[DFT-r2SCAN] K2(N3)I (P4/mbm): K-site V_zz = 0.22 ×10²¹ V/m², EFG asymmetry parameter η at the K site = 0.00, magnitude of C_Q(K) = 0.325 MHz, highest pure quadrupole resonance frequency of potassium = 0.163 MHz, I-site V_zz = 2.38 ×10²¹ V/m², EFG asymmetry parameter η at the I site = 0.70
[PET-MAD-S 1.6 (machine-learned potential)] ZnAl6SiN8 (P-42m): lowest Γ-point phonon frequency excluding acoustic modes (imaginary reported as negative) = 183.6 cm-1, orientation-averaged phonon thermal conductivity at 300 K = 62.02 W m-1 K-1, phonon thermal conductivity perpendicular to the c-axis at 300 K = 65.83 W m-1 K-1, κ_L,c(300 K) = 54.39 W m-1 K-1, direction-averaged lattice contribution to the thermal conductivity at 300 K with every element isotopically pure = 65.00 W m-1 K-1
[r2SCAN+rVV10] Pb (111)/Si3N4 (10−10) (β-silicon nitride structure) (remark: this method failed its lab check): work of separation (WoS) = 1.22 J m⁻², metal–substrate work of adhesion W_a (not exceeding 2σ_metal) = 0.93 J m⁻², Young contact angle θ_Y = 0 degrees
[DFT (LDA)] Rb4CdZnSn2 (C2/m) (remark: doubtful: it includes the strain energy of another functional's geometry): heat of formation = -0.16 eV/atom